First-principles data

r²SCAN with HSE06 band edges predicts that an O interstitial in calcite-type indium borate (R-3c, No. 167) (in the growth environment that most promotes this defect) has a ΔE_f(q = +2) with the Fermi energy at the VBM of 2.88 eV, a ΔE_f(q = +1) with the Fermi energy at the VBM of 2.92 eV, a ΔE_f(q = 0) with the Fermi energy at the VBM of 3.92 eV, a ΔE_f(q = -1) with the Fermi energy at the VBM of 6.45 eV and a ΔE_f(q = -2) with the Fermi energy at the VBM of 9.36 eV.

DFT (r2SCAN) predicts that tetragonal VNiPt6 (P4/mmm, No. 123) has a N(E_F) of 1.00 per eV per atom.

In experiments on K2O (Fm-3m), the formation enthalpy is -363 kJ/mol (cubic). SCAN gives antifluorite K2O (Fm-3m) a ΔE_f of -1.2 eV per atom.

r²SCAN with HSE06 band edges predicts that a Te interstitial in tetragonal La2O2Te (lanthanum oxytelluride) (I4/mmm, No. 139) has a number of singly occupied orbitals in the +2 charge state of 0.00, a number of singly occupied orbitals in the +1 charge state of 1 and a number of singly occupied orbitals in the 0 charge state of 0.00.

PET-OMAD-S (machine-learned potential) predicts that trigonal Cu2Zn3 (P-3m1, No. 164) (remark: without LO-TO splitting) has a highest phonon wavenumber at q = 0 (without LO–TO splitting) of 242 cm^-1.

DFT (r2SCAN) predicts that LaAgAu2 (Pmmn) has a colour parameter L* of 80, a color coordinate a* of 1, a CIE b* of 5 and a CIE 1976 a,b chroma of 5.

DFT (r2SCAN) predicts that a neutral Sc-on-Rh antisite (next to 8 Sc) in tetragonal Sc4Rh5In (P4/mmm, No. 123) (cell size N_atoms = 40) has an average outward breathing displacement of the defect's nearest neighbours of 0.097 angstrom and a greatest distance moved by any host atom of 0.098 angstrom.

r²SCAN+rVV10 with HSE06 band edges predicts that cubic PbS(100) on top of rhombohedral Ag3AsS3(11-20) has a band offset VBM(PbS) − VBM(Ag3AsS3) of 0.0619 eV and a band offset CBM(PbS) − CBM(Ag3AsS3) of -1.27 eV.

r²SCAN+rVV10 predicts that triclinic CuC10N2H6I4Br2 (P-1, No. 2) has a N_V (300 K) of 3.7e+20 cm⁻³, an energy separation to the next valence band of the same spin of 0.19 eV and an energy distance to the opposite-spin VBM of 0.21 eV.

r²SCAN+U predicts that rhombohedral Li3Co4O8 (R-3m, No. 166) has an energy above the ground-state hull of 18 meV/atom and a density of 4.98 g/cm3.

the Bethe-Salpeter equation (on r²SCAN's bands) gives triclinic Ca2V2O7 (calcium pyrovanadate) (P-1, No. 2) (gap: G0W0) a Bethe-Salpeter binding energy E_b of the first singlet exciton of 2.017 eV, an energy offset ΔE of the lowest optically bright exciton from the lowest singlet state of 739 meV, a splitting between the lowest singlet and the first non-dark singlet of 336 meV, a total oscillator strength of the first bright excitonic transition of 0.29 per nm³, an oscillator strength of the first bright exciton along its strongest polarization direction of 0.9 per nm³ and a singlet–triplet exchange splitting of the lowest exciton of 218.2 meV.

DFT (r2SCAN) gives orthorhombic WCrB2 (Amm2, No. 38) an interband imaginary permittivity ε″ at 0.5 eV of 108, an interband imaginary permittivity ε″ at 0.75 eV of 67, an interband imaginary permittivity ε″ at 1 eV of 45, an interband imaginary permittivity ε″ at 1.25 eV of 29, an interband imaginary permittivity ε″ at 1.5 eV of 24 and an interband imaginary permittivity ε″ at 2 eV of 22.

r²SCAN with HSE06 band edges gives O vacancy in CaBi4O9 (P2/c) (site 2f at 0.5 0.43 0.25, in equilibrium with the phases into which the crystal would decompose) (remark: further charges may be stable; From another starting structure this defect rearranged the whole cell, so a lower form exists, its energies are upper limits, and its levels may be wrong) a formation energy for E_F in the middle of the band gap of 0.62 eV.

hybrid DFT (HSE06) gives orthorhombic Pt3Ag5 (Cmmm, No. 65) (strained +6.75% in shear between [100] and [010]) a density of states within about 0.2 eV of the Fermi energy of 0.356 states/eV per atom, an E(ε) − E(0) of 14.52 meV/atom and a shear stress τ of 4.096 GPa.

vdW-DF3-opt2 predicts that nine-layer rhombohedral barium ruthenate has a ΔE_f of -2.0 eV per atom.

HSE06 + spin-orbit coupling gives hole carriers in trigonal PbBPO5 (lead borophosphate) (P3_121, No. 152) a peak thermoelectric power factor per relaxation time at 300 K of 15 ×10¹⁰ W/(m K² s), a peak thermoelectric power factor per relaxation time at 600 K of 20 ×10¹⁰ W/(m K² s) and a peak thermoelectric power factor per relaxation time at 900 K of 23 ×10¹⁰ W/(m K² s).

r²SCAN+rVV10 gives trigonal GeAt2 (P-3m1, No. 164) a ΔE_f of -0.2 eV per atom.

r²SCAN+rVV10 predicts that Sc2CBr2 (P-3m1) has a ⟨V_Bader⟩(Sc) of 9.9 Å³, a ⟨V_Bader⟩(C) of 18.9 Å³ and a ⟨V_Bader⟩(Br) of 30.4 Å³.

r²SCAN+rVV10 shifted to the HSE06 gap predicts that triclinic Sr(HSeO3)2 (strontium hydrogen selenite) (P-1, No. 2) has a n(589 nm) at 14° from c of 1.70, a refractive index n at 42° from [100] (λ = 589 nm) of 1.81 and a RI at 589 nm (vibration direction 30° from b) of 1.85.

DFT (r2SCAN) gives RbTl2Np3O12 (R-3m) a computed minimum direct energy gap of 0.90 eV and a bandgap calculated with spin–orbit coupling (SOC) of 0.56 eV.

RS-DDH gives tetragonal Cs2AgI (P4/mmm, No. 123) a computed smallest direct gap of 2.387 eV.

r²SCAN + spin-orbit coupling predicts that rhombohedral ordered ZnTe0.25Se0.75 (R3m, No. 160) (remark: The undoped crystal's own electrons and holes change the coefficient by 10 μV/K or more up to 10¹⁸ per cm³ at 900 K, and the second set's often at heavier doping and lower temperature too. Those values hang on the gap, and on giving electrons and holes the same relaxation time. r2SCAN usually makes a gap too narrow. HSE06 gives these bands a gap of 1.24 eV) has a Seebeck coefficient S (undoped, DOS scattering, 600 K) of -640 μV K⁻¹.

r²SCAN+U gives FeIn(BO3)2 (R-3) (at 300 K) an upper cut-off frequency enclosing 50% of the integrated spectral thermal conductivity κ(ω) for 100 nm grains of 114 cm^-1 and an upper cut-off frequency enclosing 90% of the integrated spectral thermal conductivity κ(ω) for 100 nm grains of 270 cm^-1.

r²SCAN+U+rVV10 shifted to the HSE06 gap predicts that Cs4Bi2MnCl12 (R-3m) has a n_∞ of 1.87, a high-frequency relative permittivity of 3.50, a real refractive index (589 nm) of 1.92, a static electronic birefringence of 0.005, a double refraction for 589 nm light of 0.005 and a constringence of 22.

DFT (r2SCAN) predicts that MnOs3Al2 (P-3m1) has a net spin moment of 0.0 μ_B/atom.

DFT (r2SCAN) predicts that YMgSn2 (P4/mmm) has an electric field gradient V_zz at Sn of -17.0 ×10²¹ V/m² and a Sn-site field-gradient asymmetry parameter of 0.95.

r²SCAN+D3(BJ) predicts that orthorhombic Cd2HgS2Se(0 1 0) surface (Imm2, No. 44) (d_slab = 8.4 Å) has a valence band maximum below the vacuum level of 5.8 eV.

TM predicts that orthorhombic Ti2PtPd (Cmmm, No. 65) has a ΔE_f of -0.7 eV per atom.

r²SCAN+rVV10 gives orthorhombic Ho2PoS2(0 0 1) surface (Immm, No. 71) (remark: may be polar) a surface energy per unit area of 1.2 J/m2.

DFT (r2SCAN) gives BaLaMg2Sn2 (P-3m1) a ΔE_f of -0.6 eV per atom.

hybrid DFT (HSE06) gives a neutral vacancy on the Pd sublattice (site 4 of 5) in tetragonal MnPd14Ga (P4/mmm, No. 123) (32-atom simulation cell, with respect to the elemental phases) (remark: doubtful: it includes the strain energy of another functional's geometry) a defect formation energy of 1.1 eV.

r²SCAN+rVV10 gives C4H5ON2I (P-1) a mean net atomic charge of C from Bader analysis of 0.36 e, a mean net atomic charge of H from Bader analysis of 0.22 e, a mean net atomic charge of O from Bader analysis of -0.81 e, a mean net atomic charge of N from Bader analysis of -0.97 e and a mean net atomic charge of I from Bader analysis of 0.21 e.